Computed values

Q: What does DFT (LDA) give for Rb2CaBrClI2 (Immm)?
A: The unit cell volume (Z = 2) is 506.7 Å³.

Task: estimate the DFT-r2SCAN result for CsO6TaW (Imma).
Answer: volume of the unit cell 560.9 Å³ and number of formula units Z 4